Computed values

[r²SCAN+rVV10] IrI2Br2 (space group I4_122, #98): magnetic moment per formula unit = 0.00 μB
[DFT-r2SCAN] IrTaO4 (space group Imma, #74): total magnetic moment = 0.00 μB per formula unit
[DFT-r2SCAN] Mg2GaSbO6 (space group R3): total magnetic moment = 0.00 μB/formula unit
[DFT-r2SCAN] LuPtAs (space group P6_3/mmc, #194): net moment per formula unit = 0.00 μB
[DFT (LDA)] Mn6RuPtC2 (space group P4/mmm) (remark: doubtful; another spin order may be lower): net magnetic moment = 6.19 μB/formula unit
[DFT-r2SCAN] Ru2NbGa (space group I4/mmm, #139): magnetic moment per formula unit = 0.00 μB
[DFT-r2SCAN] LaBiO3 (space group R3c): total magnetic moment = 0.00 μB per formula unit
[r²SCAN+rVV10] HfTi2O6 (space group P-1, #2): total magnetic moment per formula unit = 0.00 μB